r2SCAN gives Ag alloyed with Pt (T = 600 K) a ΔG_seg (bulk → GB) of -0.030 eV, a GB segregation energy at the energetically preferred site of -0.030 eV and a volume increase per atom of solute in solid solution of -2.99 Å³. r2SCAN gives Al alloyed with Ru (T = 750 K) a ΔG_seg (bulk → GB) of -0.524 eV, a GB segregation energy at the energetically preferred site of -0.571 eV and a volume increase per atom of solute in solid solution of -7.594 Å³. r2SCAN gives Ag alloyed with F (T = 450 K) a ΔG_seg (bulk → GB) of -0.745 eV, a GB segregation energy at the energetically preferred site of -0.945 eV and a volume increase per atom of solute in solid solution of -2.34 Å³. r2SCAN predicts that C in W at 700 K has a ΔG_seg (bulk → GB) of -2.792 eV, a GB segregation energy at the energetically preferred site of -3.381 eV and a volume increase per atom of solute in solid solution of 8.382 Å³.